DFT results

triclinic CrNb2Se6 (space group P-1, triclinic) by r2SCAN+rVV10 (remark: metallic, and in good metals electrons carry most of the heat) → Pugh ratio (K/G) 1.75, P-wave velocity VP 3.20 km/s, vt 1.82 km/s, average sound velocity 2.03 km/s, θD 213 K, κL,min 0.47 W m-1 K-1
orthorhombic Li2ReCl6 (space group Pnnm, orthorhombic) by r²SCAN → abs(m_spin) on Re (SOC) 1.79 μ_B
triclinic K2CuCr2O8·2H2O (space group P-1, triclinic) by r²SCAN → total magnetic moment per atom 0.00 μB/atom
monoclinic NiNbO4 (space group C2/m, monoclinic), (001) slab, film thickness 18.4 Å by r²SCAN → total magnetic moment per atom 0.17 μB/atom
CdZn4SeTe4 (space group Cm), neutral Te vacancy (site 2 of 4), 30-atom cell, from the pure elements by GGA-PBEsol → formation energy 1.70 eV
orthorhombic BaLaCuSe3 (space group Cmcm, orthorhombic) by GGA-PBEsol (remark: without LO-TO splitting) → maximum zone-center phonon frequency (no LO-TO splitting) 187 cm⁻¹
cubic Sm3Ga (space group Pm-3m, cubic) by r²SCAN (remark: 4f levels left out) → computed electronic band gap 0.00 eV
Cu(CO)(PF6) (space group P213), element: O by BSE on r2SCAN → E_CBM − E_peak for the first O K-edge XANES peak (BSE) 7.3 eV, X-ray linear dichroism (XLD) at the oxygen K edge 0.00 Mb
Y3ONS2 (space group C2/m), holes by HSE06 + spin-orbit coupling → 300 K Seebeck coefficient when doped to 1e+18 carriers per cubic centimeter 547 μV/K, 300 K Seebeck coefficient when doped to 1e+19 carriers per cubic centimeter 350 μV/K, 300 K Seebeck coefficient when doped to 1e+20 carriers per cubic centimeter 162 μV/K, 300 K Seebeck coefficient when doped to 1e+21 carriers per cubic centimeter 45 μV/K
Ga0.4375Al0.5625P–GaP heterointerface on GaP(001) by HSE06 + spin-orbit coupling → conduction band step from Ga0.4375Al0.5625P to GaP 0.337 eV, valence band step from GaP to Ga0.4375Al0.5625P -0.330 eV, computed bandgap of Ga0.4375Al0.5625P 2.211 eV, computed bandgap of GaP 2.218 eV
Sc2Co12P7 (space group P-6) by r²SCAN → Sc 3d orbital occupancy per atom 2.0, DOS-weighted average of E − EF over occupied Sc 3d states -2.96 eV, Co 3d orbital occupancy per atom 7.9, DOS-weighted average of E − EF over occupied Co 3d states -2.33 eV, P 3p orbital occupancy per atom 3.8, DOS-weighted average of E − EF over occupied P 3p states -5.63 eV
Sr3Cu2P4 (space group C2/m) by r²SCAN → optical absorption per unit volume of a small spherical particle in water between 400 and 700 nm 14 μm²/μm³, optical absorption per unit volume of a small spherical particle in water between 700 and 1350 nm 6.5 μm²/μm³